Computed values

FeCoGaAl (Pmmm)
functional: r2SCAN
site moments (Fe): 1.88 μB
site moments (Co): -1.05 μB